DFT results

* MnNiZn6 in I4/mmm: DFT-LDA total magnetic moment 0.00 μB per formula unit
* SrZn5 in #191: r2SCAN meta-GGA total magnetic moment 0.00 μB per formula unit
* Cd2IrK2O6 in #12: r2SCAN meta-GGA total magnetic moment 0.00 μB per formula unit
* Na2RuBr6 in R-3: GGA-PBEsol (remark: another spin order may be lower) total magnetic moment 2.00 μB per formula unit
* Cd(OH)Cl·2H2O in #8: r2SCAN+rVV10 total magnetic moment 0.00 μB per formula unit
* N15Na3Rb2 in #2: GGA-PBEsol total magnetic moment 0.00 μB per formula unit
* As2Cu3O8 in #2: r2SCAN+rVV10 (remark: not the ground state) total magnetic moment 3.00 μB per formula unit
* chromium tantalate (CrTaO4) in #60: r2SCAN+U total magnetic moment 0.00 μB per formula unit
* B3BiCa4O10 in #8: r2SCAN+rVV10 total magnetic moment 0.00 μB per formula unit
* AlIrMnNi in #47: WC (remark: another spin order may be lower) total magnetic moment 4.32 μB per formula unit
* Cs4F10Pb3 in #139: r2SCAN meta-GGA total magnetic moment 0.00 μB per formula unit
* AlFeMn2 in #123: HSE06 hybrid DFT (remark: doubtful: it relaxed to a cell whose proportions differ from the given one's by over 8%; another spin order may be lower) total magnetic moment 10.68 μB per formula unit
* F4H4HgO in #164: r2SCAN+rVV10 total magnetic moment 0.00 μB per formula unit
* C3Gd2N6 in #12: r2SCAN+rVV10 total magnetic moment 0.00 μB per formula unit
* MgAlH5 in C2221: r2SCAN meta-GGA total magnetic moment 0.00 μB per formula unit
* Li2IrGa in R-3m: r2SCAN meta-GGA total magnetic moment 0.00 μB per formula unit
* BaFeI4 in P21/m: r2SCAN meta-GGA total magnetic moment 0.00 μB per formula unit
* nitrosonium hexafluorophosphate ((NO)(PF6)) in #146: r2SCAN+rVV10 total magnetic moment 0.00 μB per formula unit
* BaLa4 in I4/mmm: r2SCAN meta-GGA total magnetic moment 0.00 μB per formula unit
* barium monosilicide (BaSi) in #62: r2SCAN meta-GGA total magnetic moment 0.00 μB per formula unit
* Br10N3P3 in #8: r2SCAN+rVV10 total magnetic moment 0.00 μB per formula unit
* CrO8Ti3 in #115: r2SCAN+U (remark: the magnetic order is undecided) total magnetic moment 2.00 μB per formula unit
* Al8V in #139: HSE06 hybrid DFT (remark: other calculations of this phase find no net moment) total magnetic moment 2.33 μB per formula unit
* AsB2MoTi4 in #140: r2SCAN meta-GGA total magnetic moment 0.00 μB per formula unit
* Sr6Zn3Ga2Sn2Se16 in I213: r2SCAN+rVV10 total magnetic moment 0.00 μB per formula unit
* rocksalt rubidium bromide: r2SCAN meta-GGA total magnetic moment 0.00 μB per formula unit
* magnetite (iron(II,III) oxide): r2SCAN+rVV10 total magnetic moment 4.00 μB per formula unit
* Ge2HfTe4 in #166: r2SCAN+rVV10 total magnetic moment 0.00 μB per formula unit
* K2SiOTe2 in P21: r2SCAN meta-GGA total magnetic moment 0.00 μB per formula unit
* CaLi2O7Ta2 in #139: r2SCAN meta-GGA total magnetic moment 0.00 μB per formula unit
* KBa2Ge2Cl in Cmmm: r2SCAN meta-GGA total magnetic moment 0.00 μB per formula unit
* Ti3TlBi5 in P6/mmm: r2SCAN+rVV10 total magnetic moment 0.00 μB per formula unit